Computed values

With r²SCAN+rVV10 and r²SCAN, we obtain for Sr2GeSe2S2 [Ama2] (remark: signs depend on the cell's orientation) a piezo coefficient d15 of -21.5 pC/N, a piezo coefficient d24 of -1.8 pC/N, a piezo coefficient d31 of -8.4 pC/N, a piezo coefficient d32 of -1.9 pC/N and a piezo coefficient d33 of 6.9 pC/N.
With r2SCAN, we obtain for ZnMnSe2 [P3m1, trigonal] (at a temperature of 300 K) a lattice thermal conductivity κL of an individual 100 nm crystallite along the a axis of 5.7 W m-1 K-1, a lattice contribution to the thermal conductivity along b within one grain of size 100 nm of 5.7 W m-1 K-1 and a lattice thermal conductivity κL of an individual 100 nm crystallite along the c axis of 5.0 W m-1 K-1.
Calculations on Li2AgIrCl6 [P-3m1, trigonal] with PET-OMat-S (machine-learned potential) yield a volume per atom of 30 Å3/atom.
Calculations on CaMg30TiO32 [P4/mmm, tetragonal] with r²SCAN+U yield a mean Bader basin volume V_Bader of Ca of 9.7 Å3, a mean Bader basin volume V_Bader of Mg of 4.5 Å3, a mean Bader basin volume V_Bader of Ti of 9.5 Å3 and a mean Bader basin volume V_Bader of O of 14.2 Å3.
Calculations on BaAgGa3 [I4mm, tetragonal] (+2.25% [001]/[100] shear strain) with AM05 yield a calculated electronic band gap of 0.0 eV.
Calculations on TaNb2Mn8Al [P3m1, trigonal] with r2SCAN yield an occupation n_3p per Al atom of 2.6 and a centroid of the occupied Al 3p PDOS (EF = 0) of -3.30 eV.
With r²SCAN+rVV10, we obtain for Ag3VTe4 [Pmn21, orthorhombic] a volume per atom of 30 Å3/atom.
Calculations on LiSn(CO3)(PO4) [P21/m, monoclinic] with r²SCAN + spin-orbit coupling yield a hole-band spin splitting of 0.00 meV, a valence-band spin-splitting coefficient α of 0.00 eV Å, an energy separation of the spin-split conduction bands of 0.00 meV and a linear spin-splitting coefficient of the conduction band of 0.00 eV Å.
Calculations on AlSb (110) (F-43m) deposited on Pb3O4 (100) (Pbam) with r²SCAN+rVV10 yield a work of separation of 1.60 J m-2, a shortest distance across the interface of 1.73 Å and an interfacial dipole of -0.28 eV.
With r²SCAN + spin-orbit coupling, we obtain for hole transport in scandium sesquisulfide (Sc2S3) [P-1, triclinic] a maximum power factor divided by relaxation time at 300 K of 6.7 ×10¹⁰ W/(m K² s), a maximum power factor divided by relaxation time at 600 K of 19 ×10¹⁰ W/(m K² s) and a maximum power factor divided by relaxation time at 900 K of 33 ×10¹⁰ W/(m K² s).
Calculations on CsAg7S4 [P4/n] with r²SCAN shifted to the HSE06 gap yield an ordinary-ray index of refraction at a wavelength of 589 nm of 3.14 and a refractive index nc at 589 nm of 2.93.
Calculations on AgIn2SbTe2 [Cmc21, orthorhombic] with HSE06 + spin-orbit coupling yield an intrinsic Seebeck coefficient along the c axis at 300 K of -240 uV/K, an intrinsic Seebeck coefficient along the c axis at 600 K of -144 uV/K and an intrinsic Seebeck coefficient along the c axis at 900 K of -102 uV/K.
Calculations on CaRhBi2 [Cmcm, orthorhombic] with r²SCAN+rVV10 yield an intraband plasma frequency of 3.47 eV, a root-mean-square Fermi velocity of 6.36 ×10⁵ m/s, a product of resistivity and mean free path of 27.0 ×10⁻¹⁶ Ω m², a ħω_p,min of 2.41 eV, an ωp,max of 4.86 eV and a ρλ product along the best axis of 14.2 ×10⁻¹⁶ Ω m².
With HSE06, we obtain for B3N2As [R32, rhombohedral] (biaxially strained by -2.25% in the (0001) plane) a calculated smallest direct gap of 2.384 eV.
Calculations on VPd4Au [Pmmm, orthorhombic] with r2SCAN yield an antiferromagnetic ordering temperature of 276 K, a magnetic ordering temperature in the mean-field approximation of 539 K, a Weiss constant θ of -398 K and a magnon bandwidth W of 207 meV.
Calculations on MgMnB14 [Imma] with HSE06 yield a calculated minimum direct energy gap of 0.75 eV.